Simulation summary

strained cells' levels (r2SCAN, without spin-orbit coupling) run on tetragonal SnAlAgSe₄ (space group I4̄) finished: holes' deformation potential = 1.3 eV
strained cells' levels (r2SCAN, without spin-orbit coupling) run on orthorhombic ordered Hg₀.₂₅Zn₀.₇₅Se (space group Pmn2₁), temperature: 600, bands: hse06, carriers: holes, doping: 19 finished: holes' deformation potential = 2.4 eV
strained cells' levels (r2SCAN, without spin-orbit coupling) run on tetragonal ZrBaN₂ (space group P4/nmm) finished: holes' deformation potential = 2.1 eV
strained cells' levels (r2SCAN, without spin-orbit coupling) run on tetragonal BeCu₂GeS₄ (space group I4̄2m) finished: holes' deformation potential = 1.6 eV